AuBr2Ca6N3 (space group P-3m1, no. 164) by r2SCAN shifted to the HSE06 gap → refractive index extrapolated to infinite wavelength 2.48, ε_inf 6.15, refractive index n (λ = 589 nm) 2.96, long-wavelength birefringence 0.025, birefringence at 589 nm 0.337, direct absorption edge (α = 1 μm⁻¹) 1.74 eV
CrFeO4Zn (space group Imma, no. 74), 600 K by r2SCAN+U → median phonon MFP for thermal transport 81 nm, median vg of heat-carrying phonons 3.6 km s⁻¹, median relaxation time τ of the heat carriers 17 ps
In3Pt4SnY2 (space group P-4m2, no. 115) by r2SCAN meta-GGA → average net Bader charge per Y atom 1.82 e, average net Bader charge per Pt atom -1.30 e, average net Bader charge per In atom 0.42 e, average net Bader charge per Sn atom 0.29 e
Cl6H8N2Sn (space group Fm-3m, no. 225) by r2SCAN+rVV10 shifted to the HSE06 gap → refractive index extrapolated to infinite wavelength 1.73, ε_inf 3.00, refractive index n (λ = 589 nm) 1.76, νd 36, direct absorption edge (α = 1 μm⁻¹) 4.36 eV, computed excess of the optical onset over the energy gap 0.50 eV [experiment: refractive index 1.678 (single crystal, at 589 nm)]
C26H30N8O6S2 (space group P-1, no. 2) by r2SCAN+SOC → spin splitting ΔEVB 0.00 meV, α (VB spin splitting) 0.00 eV Å, CB spin splitting 0.00 meV, conduction band spin splitting parameter αc 0.00 eV Å
BeO6Ta2 (space group P321, no. 150) by r2SCAN meta-GGA → net magnetic moment μ 0.00 μB/atom
LaP2Pt2Sr (space group P-3m1, no. 164) by r2SCAN meta-GGA → lowest optical-branch frequency at the BZ center (negative for an imaginary mode) 65.77 1/cm
CaAl2C2 (space group P-3m1), at 4 GPa by r2SCAN meta-GGA → lowest optical-branch frequency at the BZ center (negative for an imaginary mode) 213.2 1/cm, isotropic average of the lattice thermal conductivity tensor at 300 K 35.49 W/(m K), κL perpendicular to c at 300 K 41.24 W/(m K), c-axis lattice thermal conductivity at 300 K 23.97 W/(m K), average κL at 300 K (isotopically pure) 36.62 W/(m K)
AlF3 (space group Pm-3m) by r2SCAN meta-GGA → αe 3.21, polaronic binding energy of a conduction electron 269 meV, e⁻ polaron eff. mass 1.1 m_e, Fröhlich coupling constant α for holes 7.87, mean LO phonon frequency ωLO 80 meV
CaBi (space group P63/mmc) by r2SCAN+rVV10 → computed bandgap 0.00 eV
Os7Si6U4 (space group Im-3m, no. 229) by PBEsol with Hubbard-I f levels → computed Hubbard-I band gap, where it vanishes or is determined by a 4f level 0.00 eV
BaZnCr2O8 (space group R-3), at 600 K by r2SCAN meta-GGA → 50% quantile of the κL-weighted phonon frequency distribution for a 100 nm grain size 53 1/cm, 90% quantile of the κL-weighted phonon frequency distribution for a 100 nm grain size 210 1/cm
AgCa3Pd2 (space group P4/mmm, no. 123), (110) facet, 10.0 Å slab by r2SCAN meta-GGA → specific surface energy 0.71 J/m^2
B4HoSc (space group P6/mmm, no. 191) by r2SCAN meta-GGA → E_f -0.79 eV/atom
CaFe3Ge2 (space group P63/mmc) by r2SCAN meta-GGA → 400–700 nm absorption cross section per volume of a sphere in water in the small-particle limit 21 μm²/μm³, 700–1350 nm absorption cross section per volume of a sphere in water in the small-particle limit 6.8 μm²/μm³
FeGeSi30 (space group P1, no. 1) by r2SCAN meta-GGA → occupation n_3p per Si atom 2.8, silicon 3p band centre (filled states only, valence band top at zero) -3.41 eV